Simulation summary

r2SCAN gives CoTi4Se8 (space group C2/m, no. 12) an orbital-resolved DOS at EF for Co 3d (eV⁻¹ per Co atom) of 0.24, an orbital-resolved DOS at EF for Ti 3d (eV⁻¹ per Ti atom) of 0.87 and an orbital-resolved DOS at EF for Se 4p (eV⁻¹ per Se atom) of 0.079.
r2SCAN predicts that SrCoRhP2 (space group I-4m2, no. 119) has an orbital-resolved DOS at EF for Sr 4d (eV⁻¹ per Sr atom) of 0.34, an orbital-resolved DOS at EF for Co 3d (eV⁻¹ per Co atom) of 0.53, an orbital-resolved DOS at EF for Rh 4d (eV⁻¹ per Rh atom) of 0.37 and an orbital-resolved DOS at EF for P 3p (eV⁻¹ per P atom) of 0.29.
r2SCAN predicts that AgAu3 (space group I4/mmm) has an orbital-resolved DOS at EF for Ag 4d (eV⁻¹ per Ag atom) of 0.045 and an orbital-resolved DOS at EF for Au 5d (eV⁻¹ per Au atom) of 0.080.
r2SCAN gives Ba2IrPdGe (space group P4/nmm, no. 129) an orbital-resolved DOS at EF for Ba 5d (eV⁻¹ per Ba atom) of 0.44, an orbital-resolved DOS at EF for Ir 5d (eV⁻¹ per Ir atom) of 0.19, an orbital-resolved DOS at EF for Pd 4d (eV⁻¹ per Pd atom) of 0.030, an orbital-resolved DOS at EF for Ge 4s (eV⁻¹ per Ge atom) of 0.016 and an orbital-resolved DOS at EF for Ge 4p (eV⁻¹ per Ge atom) of 0.15.
r2SCAN predicts that GaSn (space group Pmmn, no. 59) has an orbital-resolved DOS at EF for Ga 4s (eV⁻¹ per Ga atom) of 0.092, an orbital-resolved DOS at EF for Ga 4p (eV⁻¹ per Ga atom) of 0.28, an orbital-resolved DOS at EF for Sn 5s (eV⁻¹ per Sn atom) of 0.068 and an orbital-resolved DOS at EF for Sn 5p (eV⁻¹ per Sn atom) of 0.36.
r2SCAN gives Ti3CuO (space group Cmcm) an orbital-resolved DOS at EF for Ti 3d (eV⁻¹ per Ti atom) of 1.02, an orbital-resolved DOS at EF for Cu 3d (eV⁻¹ per Cu atom) of 0.22 and an orbital-resolved DOS at EF for O 2p (eV⁻¹ per O atom) of 0.025.
r2SCAN gives Sc2Mg3Ag2Au (space group P-4m2, no. 115) an orbital-resolved DOS at EF for Sc 3d (eV⁻¹ per Sc atom) of 1.21, an orbital-resolved DOS at EF for Ag 4d (eV⁻¹ per Ag atom) of 0.050 and an orbital-resolved DOS at EF for Au 5d (eV⁻¹ per Au atom) of 0.077.
r2SCAN+rVV10 gives Y5Sb4 (space group P6_3/mcm, no. 193) an orbital-resolved DOS at EF for Y 4d (eV⁻¹ per Y atom) of 1.08, an orbital-resolved DOS at EF for Sb 5s (eV⁻¹ per Sb atom) of 0.010 and an orbital-resolved DOS at EF for Sb 5p (eV⁻¹ per Sb atom) of 0.13.
r2SCAN gives Sc2Pd4ZnSn (space group R-3m, no. 166) an orbital-resolved DOS at EF for Sc 3d (eV⁻¹ per Sc atom) of 0.51, an orbital-resolved DOS at EF for Pd 4d (eV⁻¹ per Pd atom) of 0.15, an orbital-resolved DOS at EF for Zn 3d (eV⁻¹ per Zn atom) of 0.005, an orbital-resolved DOS at EF for Sn 5s (eV⁻¹ per Sn atom) of 0.029 and an orbital-resolved DOS at EF for Sn 5p (eV⁻¹ per Sn atom) of 0.32.
r2SCAN predicts that CuSiP2 (space group I-42d) has an orbital-resolved DOS at EF for Cu 3d (eV⁻¹ per Cu atom) of 0.49, an orbital-resolved DOS at EF for Si 3p (eV⁻¹ per Si atom) of 0.12 and an orbital-resolved DOS at EF for P 3p (eV⁻¹ per P atom) of 0.76.
r2SCAN predicts that Bi2MgRhO6 (space group P21/c) has an orbital-resolved DOS at EF for Bi 6s (eV⁻¹ per Bi atom) of 0.050, an orbital-resolved DOS at EF for Bi 6p (eV⁻¹ per Bi atom) of 0.039, an orbital-resolved DOS at EF for Rh 4d (eV⁻¹ per Rh atom) of 0.99 and an orbital-resolved DOS at EF for O 2p (eV⁻¹ per O atom) of 0.18.
r2SCAN gives Zr8Pd3In (space group P4/mmm) an orbital-resolved DOS at EF for Zr 4d (eV⁻¹ per Zr atom) of 0.79, an orbital-resolved DOS at EF for Pd 4d (eV⁻¹ per Pd atom) of 0.26, an orbital-resolved DOS at EF for In 5s (eV⁻¹ per In atom) of 0.022 and an orbital-resolved DOS at EF for In 5p (eV⁻¹ per In atom) of 0.42.
r2SCAN predicts that LaPdO3 (space group Pnma) has an orbital-resolved DOS at EF for La 5d (eV⁻¹ per La atom) of 0.037, an orbital-resolved DOS at EF for La 4f (eV⁻¹ per La atom) of 0.012, an orbital-resolved DOS at EF for Pd 4d (eV⁻¹ per Pd atom) of 0.86 and an orbital-resolved DOS at EF for O 2p (eV⁻¹ per O atom) of 0.20.
r2SCAN predicts that Na2MnV2Se6 (space group C2/m, no. 12) has an orbital-resolved DOS at EF for Mn 3d (eV⁻¹ per Mn atom) of 0.027, an orbital-resolved DOS at EF for V 3d (eV⁻¹ per V atom) of 0.39 and an orbital-resolved DOS at EF for Se 4p (eV⁻¹ per Se atom) of 0.091.
r2SCAN gives Mg3CuAg2 (space group P4/mmm, no. 123) an orbital-resolved DOS at EF for Cu 3d (eV⁻¹ per Cu atom) of 0.050 and an orbital-resolved DOS at EF for Ag 4d (eV⁻¹ per Ag atom) of 0.024.
r2SCAN predicts that TaAgAu2 (space group R3m, no. 160) has an orbital-resolved DOS at EF for Ta 5d (eV⁻¹ per Ta atom) of 0.82, an orbital-resolved DOS at EF for Ag 4d (eV⁻¹ per Ag atom) of 0.039 and an orbital-resolved DOS at EF for Au 5d (eV⁻¹ per Au atom) of 0.084.
r2SCAN predicts that Pd6Pt2Au3 (space group P-1, no. 2) has an orbital-resolved DOS at EF for Pd 4d (eV⁻¹ per Pd atom) of 1.09, an orbital-resolved DOS at EF for Pt 5d (eV⁻¹ per Pt atom) of 1.45 and an orbital-resolved DOS at EF for Au 5d (eV⁻¹ per Au atom) of 0.25.
r2SCAN predicts that SmPtAs (space group P6_3/mmc, no. 194) has an orbital-resolved DOS at EF for Sm 5d (eV⁻¹ per Sm atom) of 0.44, an orbital-resolved DOS at EF for Pt 5d (eV⁻¹ per Pt atom) of 0.078, an orbital-resolved DOS at EF for As 4s (eV⁻¹ per As atom) of 0.009 and an orbital-resolved DOS at EF for As 4p (eV⁻¹ per As atom) of 0.092.
r2SCAN predicts that La4Ni2Pd (space group Cc, no. 9) has an orbital-resolved DOS at EF for La 5d (eV⁻¹ per La atom) of 0.89, an orbital-resolved DOS at EF for La 4f (eV⁻¹ per La atom) of 0.091, an orbital-resolved DOS at EF for Ni 3d (eV⁻¹ per Ni atom) of 0.25 and an orbital-resolved DOS at EF for Pd 4d (eV⁻¹ per Pd atom) of 0.13.
r2SCAN predicts that Au4Ga3 (space group I4/mmm, no. 139) has an orbital-resolved DOS at EF for Au 5d (eV⁻¹ per Au atom) of 0.063, an orbital-resolved DOS at EF for Ga 4s (eV⁻¹ per Ga atom) of 0.098 and an orbital-resolved DOS at EF for Ga 4p (eV⁻¹ per Ga atom) of 0.22.
r2SCAN predicts that Ca2Rh4ZnAs3 (space group P-4m2, no. 115) has an orbital-resolved DOS at EF for Ca 3d (eV⁻¹ per Ca atom) of 0.35, an orbital-resolved DOS at EF for Rh 4d (eV⁻¹ per Rh atom) of 0.53, an orbital-resolved DOS at EF for Zn 3d (eV⁻¹ per Zn atom) of 0.014, an orbital-resolved DOS at EF for As 4s (eV⁻¹ per As atom) of 0.033 and an orbital-resolved DOS at EF for As 4p (eV⁻¹ per As atom) of 0.46.
r2SCAN predicts that Cu2MnAlSe4 (space group I-42m, no. 121) has an orbital-resolved DOS at EF for Cu 3d (eV⁻¹ per Cu atom) of 0.58, an orbital-resolved DOS at EF for Mn 3d (eV⁻¹ per Mn atom) of 0.21, an orbital-resolved DOS at EF for Al 3p (eV⁻¹ per Al atom) of 0.035 and an orbital-resolved DOS at EF for Se 4p (eV⁻¹ per Se atom) of 0.44.
r2SCAN gives Ru3Rh13 (space group Amm2, no. 38) an orbital-resolved DOS at EF for Ru 4d (eV⁻¹ per Ru atom) of 1.13 and an orbital-resolved DOS at EF for Rh 4d (eV⁻¹ per Rh atom) of 1.07.
r2SCAN predicts that ZrTi5Ir6 (space group Immm, no. 71) has an orbital-resolved DOS at EF for Zr 4d (eV⁻¹ per Zr atom) of 0.71, an orbital-resolved DOS at EF for Ti 3d (eV⁻¹ per Ti atom) of 0.83 and an orbital-resolved DOS at EF for Ir 5d (eV⁻¹ per Ir atom) of 0.26.
r2SCAN gives CaSc2Ni9 (space group R-3m, no. 166) an orbital-resolved DOS at EF for Ca 3d (eV⁻¹ per Ca atom) of 0.21, an orbital-resolved DOS at EF for Sc 3d (eV⁻¹ per Sc atom) of 0.37 and an orbital-resolved DOS at EF for Ni 3d (eV⁻¹ per Ni atom) of 0.69.
r2SCAN gives ScNiAs2 (space group I4/mmm, no. 139) an orbital-resolved DOS at EF for Sc 3d (eV⁻¹ per Sc atom) of 0.46, an orbital-resolved DOS at EF for Ni 3d (eV⁻¹ per Ni atom) of 0.88, an orbital-resolved DOS at EF for As 4s (eV⁻¹ per As atom) of 0.024 and an orbital-resolved DOS at EF for As 4p (eV⁻¹ per As atom) of 0.29.
r2SCAN gives Y3Fe3Bi (space group P6_3/m, no. 176) an orbital-resolved DOS at EF for Y 4d (eV⁻¹ per Y atom) of 0.63, an orbital-resolved DOS at EF for Fe 3d (eV⁻¹ per Fe atom) of 0.52, an orbital-resolved DOS at EF for Bi 6s (eV⁻¹ per Bi atom) of 0.017 and an orbital-resolved DOS at EF for Bi 6p (eV⁻¹ per Bi atom) of 0.21.
r2SCAN gives V17Mn3Si12 (space group Amm2, no. 38) an orbital-resolved DOS at EF for V 3d (eV⁻¹ per V atom) of 0.83, an orbital-resolved DOS at EF for Mn 3d (eV⁻¹ per Mn atom) of 0.45 and an orbital-resolved DOS at EF for Si 3p (eV⁻¹ per Si atom) of 0.073.
r2SCAN predicts that CaNiIrGa2 (space group I-4m2, no. 119) has an orbital-resolved DOS at EF for Ca 3d (eV⁻¹ per Ca atom) of 0.36, an orbital-resolved DOS at EF for Ni 3d (eV⁻¹ per Ni atom) of 0.32, an orbital-resolved DOS at EF for Ir 5d (eV⁻¹ per Ir atom) of 0.47, an orbital-resolved DOS at EF for Ga 4s (eV⁻¹ per Ga atom) of 0.059 and an orbital-resolved DOS at EF for Ga 4p (eV⁻¹ per Ga atom) of 0.34.
r2SCAN predicts that IrGa (space group P213) has an orbital-resolved DOS at EF for Ir 5d (eV⁻¹ per Ir atom) of 0.50, an orbital-resolved DOS at EF for Ga 4s (eV⁻¹ per Ga atom) of 0.013 and an orbital-resolved DOS at EF for Ga 4p (eV⁻¹ per Ga atom) of 0.11.
r2SCAN predicts that Rh5In2As (space group Pbam, no. 55) has an orbital-resolved DOS at EF for Rh 4d (eV⁻¹ per Rh atom) of 1.07, an orbital-resolved DOS at EF for In 5s (eV⁻¹ per In atom) of 0.026, an orbital-resolved DOS at EF for In 5p (eV⁻¹ per In atom) of 0.077, an orbital-resolved DOS at EF for As 4s (eV⁻¹ per As atom) of 0.025 and an orbital-resolved DOS at EF for As 4p (eV⁻¹ per As atom) of 0.15.
r2SCAN gives Ta3Ge2 (space group P4/mbm, no. 127) an orbital-resolved DOS at EF for Ta 5d (eV⁻¹ per Ta atom) of 0.75, an orbital-resolved DOS at EF for Ge 4s (eV⁻¹ per Ge atom) of 0.013 and an orbital-resolved DOS at EF for Ge 4p (eV⁻¹ per Ge atom) of 0.11.